First-principles data

| formula | space group | theory | Zr 4d partial density of states at the Fermi level per eV per Zr atom | Mo 4d partial density of states at the Fermi level per eV per Mo atom | P 3p partial density of states at the Fermi level per eV per P atom |
|---|---|---|---|---|---|
| ZrMoP | Pnma, orthorhombic | r2SCAN | 0.71 | 1.22 | 0.13 |